| Formula | Space group | Method | Volume of the unit cell [Å³] | Number of atoms in the cell | Volume per atom [Å³] |
|---|---|---|---|---|---|
| InGeTe3 | P-31m | optB86b-vdW | 317.9 | 10 | 31.79 |